Computed values

Crystal; Symmetry; System; Functional; Remark; Result
Mg3Nb2O8; Cmce, #64; neutral vacancy on the Nb sublattice (V_{Nb}), at the Nb-rich extreme; DFT (r2SCAN); -; "formation energy before relaxation 17.89 eV; ΔM_net 1 Bohr magnetons"
C10H10F2N2O4; P21; -; r²SCAN+rVV10 shifted to the HSE06 gap; -; "refractive index (589 nm, 43° from c) 1.52; b-axis refractive index at 589 nm 1.70; refractive index for 589 nm light polarised at an angle of 36° to the a-axis 1.82"
SrFe2(SeO3)4; P2/m, #10; -; r²SCAN+U; -; "mean Sr Bader volume 17.8 Å3; mean Fe Bader volume 7.6 Å3; mean Se Bader volume 15.1 Å3; mean O Bader volume 15.0 Å3"
51.2Ta2O5-45GeO2-3.9Nb2O5 glass (mol%); -; -; r²SCAN with HSE06's shift; a learned potential made the glass; "calculated band gap energy by the Tauc method 4.846 eV; n at 633 nm 1.965"
Co3BeSi4; C2/m, #12; -; anisotropic Eliashberg theory in r²SCAN; -; r2SCAN superconducting critical temperature from the anisotropic Eliashberg equations 2.5 K
W3Se2Te4; P3m1, #156; +0.8% uniaxial deformation along [1-100]; r²SCAN+rVV10; -; "directionally averaged hole effective mass (harmonic mean) 0.622 m₀; energy difference ΔE with respect to the unstrained lattice 0.681 meV atom⁻¹; σ_uniaxial (tensile > 0) 1.156 GPa"
Co2AuSi4; R-3m, #166; -; DFT (r2SCAN); -; N(EF) 0.36 per eV per atom
C2H9GaN2; Cc, #9; -; r²SCAN+rVV10; -; "bulk-to-shear modulus ratio 1.70; longitudinal sound velocity 3.05 km s⁻¹; transverse elastic wave velocity vt 1.75 km s⁻¹; average sound velocity 1.95 km s⁻¹; characteristic Debye temperature Θ 280 K; minimum lattice thermal conductivity 0.85 W m⁻¹ K⁻¹"
HgSnBi2; R-3m, #166; -; r²SCAN+rVV10; -; "unscreened free-carrier plasma energy ħω_p 8.33 eV; lowest of the three principal unscreened plasma energies 8.10 eV; lowest plasmon energy 11.81 eV; plasmonic quality factor −ε1/ε2 at 633 nm 2.2; solar absorptance of an opaque sample 12 %; luminous transmittance of a 10 nm thick film 18 %"
amorphous SiO2; -; Cl on O's site; hybrid DFT (HSE06); "this method failed its lab check; a learned potential made the glass; HSE06 spreads holes too much in silica; the carrier often lies away from the defect"; standard deviation over sites of the +1/0 transition level above the valence band edge 0.20 eV
ZrNH; F-43m, #216; -; PET-OMAD-S (machine-learned potential); -; wavenumber of the lowest-lying optical phonon at the Brillouin zone centre (negative if imaginary) 399.9 cm^-1
Ga7Sn; I4/mmm, #139; -; DFT (r2SCAN); -; "unscreened free-carrier plasma energy ħω_p 11.23 eV; lowest of the three principal unscreened plasma energies 10.75 eV; lowest plasmon energy 13.55 eV; plasmonic quality factor −ε1/ε2 at 633 nm 2.5; solar absorptance of an opaque sample 9 %; luminous transmittance of a 10 nm thick film 8 %"
Rb2CrI2Cl2; Cmce; -; r²SCAN+U+rVV10; -; μ_0M_s 0.20 T
Hf4AlSnC2; P-6m2, #187; -; DFT (r2SCAN); -; "nearest-neighbour Hf–C distance 2.26 Å; nearest-neighbour Hf–Al distance 2.99 Å; nearest-neighbour Hf–Sn distance 3.06 Å"
CuNiTe2; P-4m2; -; r²SCAN+rVV10; -; "3d-projected electron count per Cu site in the occupied bands 9.7; centroid of the occupied Cu 3d PDOS (EF = 0) -3.26 eV; 3d-projected electron count per Ni site in the occupied bands 8.9; centroid of the occupied Ni 3d PDOS (EF = 0) -1.76 eV; 5s-projected electron count per Te site in the occupied bands 1.9; centroid of the occupied Te 5s PDOS (EF = 0) -11.63 eV"
C4H12F4O2Se2Sn2; P-1; at 1.5 GPa; HSE06+D3(BJ); -; "calculated minimum direct energy gap 4.903 eV; directionally averaged hole effective mass (harmonic mean) 1.850 m₀"
antiperovskite Mn3InN; Pm-3m; -; PET-OMat-S (machine-learned potential); without LO-TO splitting; highest-frequency Γ mode without LO–TO splitting 492 cm^-1
BaGaSnH; P3m1, #156; Sn on the Ga site (Sn_{Ga}), chemical potentials set by the host's decomposition products; r²SCAN with HSE06 band edges; further charges may be stable; "ΔEf(q = +1) with the Fermi energy at the VBM 0.46 eV; ΔEf(q = -1) with the Fermi energy at the VBM 1.94 eV"
PuTcB2; Pnma, #62; -; DFT (r2SCAN); -; (ρλ)_max (worst transport axis) 65.9 ×10⁻¹⁶ Ω m²
BaTiV2O8; P-3m1, #164; -; DFT (r2SCAN); has imaginary modes; "most negative vibrational frequency of the lattice -35 cm^-1; upper limit of the phonon spectrum 1018 cm^-1"
YSc5Al4; P4/mmm, #123; -; DFT (r2SCAN); -; "elastic stiffness C11 94.5 GPa; elastic stiffness C12 50.3 GPa; elastic stiffness C13 61.4 GPa; elastic stiffness C33 86.9 GPa; elastic stiffness C44 75.5 GPa; elastic stiffness C66 71.0 GPa"
MnNi2PdN; P4/mmm, #123; -; DFT (r2SCAN); -; bulk modulus K 197 GPa
La5Ge2P2; Cmce; -; r²SCAN+rVV10; -; "unscreened free-carrier plasma energy ħω_p 1.85 eV; lowest of the three principal unscreened plasma energies 1.61 eV; lowest plasmon energy 13.98 eV; solar absorptance of an opaque sample 56 %; luminous transmittance of a 10 nm thick film 37 %; width of the photon-energy range with hyperbolic dispersion 0.00 eV"
Pb2HgSn3Se6; C2/m, #12; -3% axial strain along [010] at fixed cross-section; PET-MAD-S 1.6 (machine-learned potential); without LO-TO splitting; highest-frequency Γ mode without LO–TO splitting 185 cm^-1
Nb2AlC MAX phase; P63/mmc, #194; -; rVV10; -; volume per atom 14.8 Å³/atom
Tl–AlGaAs2(001) interface; -; -; DFT (r2SCAN); -; interface energy E_int 0.690 J m-2
Bi2CuSnS5; Cmc21, #36; -; DFT (r2SCAN); -; "nearest-neighbour Cu–S distance 2.29 Å; nearest-neighbour Bi–S distance 2.63 Å; nearest-neighbour Sn–S distance 2.65 Å"
MgCu2HfTe4; I-42m; -; DFT-PBEsol; -; formation energy from the elements -0.34 eV atom⁻¹
Y2Rh5GeB2; P4/mbm, #127; -; DFT (r2SCAN); -; "mean Y Bader volume 12.8 Å3; mean Rh Bader volume 16.8 Å3; mean Ge Bader volume 15.4 Å3; mean B Bader volume 8.2 Å3"
Cu2CdSiS3Se; Cm, #8; -; DFT (r2SCAN); -; volume per atom 19.9 Å³/atom
PbMgSn2Br8; P2/m, #10; Sn-119 Mossbauer data; r²SCAN+rVV10; -; "δIS (Sn, rel. to CaSnO3 or SnO2) 4.25 mm/s; tin quadrupole splitting Δ -0.15 mm/s; tin electric field gradient (Vzz) 1.62 ×10²¹ V/m²; η of the EFG at Sn 0.89"
ZrCuAg2; Pmm2; -; DFT (r2SCAN); -; "width of the photon-energy range with hyperbolic dispersion 0.00 eV; interband ε2 averaged over 800–2500 nm 55"